Computed values

Compound  Symmetry  Functional  Isochoric specific heat at 298 K [J/(g K)]
gamma-barium metaphosphate  -  r²SCAN  0.495
Bi4GeTe7  P-3m1  r2SCAN+rVV10  0.164
Cs2SnSe3  C2/m  r2SCAN+rVV10  0.234
CaMn₂As₂  P3̄m1, No. 164  r²SCAN  0.393
BaZnSnF₆  P3, No. 143  r²SCAN  0.467
AlN (aluminium nitride)  P4₂/mnm, No. 136  r²SCAN  0.728
astrakhanite-type Na₂Cd(SO₄)₂·4H₂O  -  r²SCAN  0.833
Rb₃MnO₃  P2₁/c, No. 14  r2SCAN+U  0.428
CuMn₂(PO₄)₃  P1̄, No. 2  r2SCAN+U  0.639
ZnAu2F8  P21/c  r²SCAN  0.375
TeS  P2₁2₁2₁, No. 19  r2SCAN+rVV10  0.293
Ho₂Te₄O₁₁  C2/c, No. 15  r²SCAN  0.328
MgAl₂Te₃Se  P1, No. 1  r2SCAN+rVV10  0.298
langasite-type Ba₃Zn₃(TeO₆)(PO₄)₂  -  r²SCAN  0.412
BaSrMgBi₂  Cmc2₁, No. 36  r2SCAN+rVV10  0.182
InAlSnF6  Cm  r2SCAN+rVV10  0.509
NdSbO₄ (neodymium orthoantimonate)  P2₁/c, No. 14  r²SCAN  0.346
Pd2SnO6  C2/m  r2SCAN+rVV10  0.374
Cs2S2O3·H2O  C2/m  r²SCAN  0.437
SnC₂O₄ (tin oxalate)  C2/c, No. 15  r2SCAN+rVV10  0.523
tetragonal perovskite TiSnO₃  -  r²SCAN  0.466
CHKN₄O  P2₁/c, No. 14  r2SCAN+rVV10  0.816
CaAlF5  P21/c  r²SCAN  0.859
Cs₅Br₄Cl  Immm, No. 71  r2SCAN+rVV10  0.242